Computed values

According to PBEsol+D3(BJ), KCuGaBO4 (I-4, #82) (remark: doubtful: it includes the strain energy of another functional's geometry) has a formation energy per atom of -1.7 eV atom⁻¹.
According to r²SCAN, Ce4AmO10 (I4/mmm, #139) has a formation energy per atom of -3.6 eV atom⁻¹.
According to r²SCAN+rVV10, Tl2ZrI2Br4 (C2/m, #12) has a formation energy per atom of -1.2 eV atom⁻¹.
At the r²SCAN+rVV10 level, CaAl3(NO2)F12 (Cmcm, #63) shows a formation energy per atom of -3.2 eV atom⁻¹.
At the GGA-PBEsol level, KIrTe2 (P-3m1) shows a formation energy per atom of -0.5 eV atom⁻¹.
At the r²SCAN+D3(BJ) level, AuPS2 (Cm, #8) shows a formation energy per atom of -0.2 eV atom⁻¹.
At the r²SCAN+rVV10 level, ScIn3Se6 (P-4m2, #115) shows a formation energy per atom of -1.0 eV atom⁻¹.
At the r²SCAN level, Ca2GaAl3 (R-3m, #166) shows a formation energy per atom of -0.4 eV atom⁻¹.
At the r²SCAN+rVV10 level, Fr2USe3 (Cmcm, #63) shows a formation energy per atom of -1.5 eV atom⁻¹.
At the r²SCAN+U level, BaCuHg2F8 (P-1, #2) shows a formation energy per atom of -2.3 eV atom⁻¹.
At the r²SCAN level, HfZn2Ge2 (Cmcm, #63) shows a formation energy per atom of -0.3 eV atom⁻¹.
According to r²SCAN+rVV10, ClF5 (Cmc21) has a formation energy per atom of -0.7 eV atom⁻¹.
According to WC, Fe2Pt3Ni (C2/m, #12) (remark: doubtful: it includes the strain energy of another functional's geometry) has a formation energy per atom of -0.2 eV atom⁻¹.
According to r²SCAN, CrFe6Al3 (P2_1/m, #11) has a formation energy per atom of -0.1 eV atom⁻¹.
At the OFR2 level, stannite Cu2ZnGeSe4 shows a formation energy per atom of -0.4 eV atom⁻¹.
At the r²SCAN level, Pd3Au3In (R-3m, #166) shows a formation energy per atom of -0.2 eV atom⁻¹.
According to rev-vdW-DF2, In3GaSe2S2 (R3m, #160) has a formation energy per atom of -0.6 eV atom⁻¹.
At the PBEsol+D3 level, Na3Cl2Br (P-3m1, #164) shows a formation energy per atom of -2.0 eV atom⁻¹.
According to GGA-PBEsol, Pb2Cd6Se4Te3S (Fmm2, #42) has a formation energy per atom of -0.4 eV atom⁻¹.
At the r²SCAN+rVV10 level, Ge2TeSe (R3m, #160) shows a formation energy per atom of -0.1 eV atom⁻¹.
According to r²SCAN, NaV2O4 (Cmcm, #63) has a formation energy per atom of -2.5 eV atom⁻¹.
According to r²SCAN+rVV10, Y3RuSb4 (P4/nmm) has a formation energy per atom of -0.9 eV atom⁻¹.
According to r²SCAN+rVV10, Tl3RhO3 (P21/m) has a formation energy per atom of -0.8 eV atom⁻¹.
According to r²SCAN, Ba8Rh2Au3 (C2/m, #12) has a formation energy per atom of -0.5 eV atom⁻¹.
According to PET-OMat-S (machine-learned potential), Pd3AuBi2Sb6 (R-3, #148) has a formation energy per atom of -0.2 eV atom⁻¹.
At the r²SCAN+D3(BJ) level, AuIn3P2Te2 (P-4m2, #115) (remark: doubtful: it includes the strain energy of another functional's geometry) shows a formation energy per atom of -0.3 eV atom⁻¹.
According to RPA@r²SCAN, TlAlF6 (R-3) has a formation energy per atom of -2.8 eV atom⁻¹.
At the r²SCAN+rVV10 level, BaCeAuSe3 (Cmcm, #63) shows a formation energy per atom of -1.8 eV atom⁻¹.
At the r²SCAN level, beta1-Ni3Si shows a formation energy per atom of -0.4 eV atom⁻¹. Experimentally, it has a formation enthalpy of -35.5 kcal/mol (298 K).
According to MACE-MPA-0 (machine-learned potential), Na2Mg2Si2O7 (P-31m, #162) has a formation energy per atom of -2.7 eV atom⁻¹.
According to GGA-PBEsol, TiIrAs (P-62m, #189) has a formation energy per atom of -0.7 eV atom⁻¹.
At the r²SCAN level, Sc3FeSn3 (C2/m) shows a formation energy per atom of -0.5 eV atom⁻¹.